{"formula": "LiPbNiF6", "sg": "P-31c, No. 163", "xc": "PBE+U", "cell volume V (18 atoms) [Å³]": 235.4}
{"formula": "zirconium germanate (ZrGeO4)", "sg": "P4/mmm, No. 123", "xc": "MACE-MPA-0 (machine-learned potential)", "unit cell volume [Å³]": 63.51, "number of formula units Z": 1}